Computed values

P$_{2}$O$_{3}$ (space group No. 14)
functional: HSE
calculated bandgap: 4.76 eV

VGaO$_{4}$ (space group No. 88)
functional: DD-RSH-CAM
calculated bandgap: 5.17 eV

RhYCaGe$_{2}$ (space group No. 12)
functional: HSE
calculated bandgap: 0.00 eV

Zn$_{5}$SeS$_{4}$ (space group No. 119)
functional: QSGW
calculated bandgap: 3.97 eV

In$_{2}$Al$_{2}$PAsSb$_{2}$ (space group No. 42)
functional: B1WC
calculated bandgap: 1.01 eV

CTe$_{2}$ (space group No. 60)
functional: DD-RSH-CAM
calculated bandgap: 1.63 eV

Ga$_{2}$AuPSe$_{2}$ (space group No. 119)
functional: r²SCAN
remark: doubtful: the gap is so narrow that the bands may be crossed or inverted
calculated bandgap: 0.03 eV

Na2IrCuH6 (space group P-3m1)
functional: HSE
calculated bandgap: 2.54 eV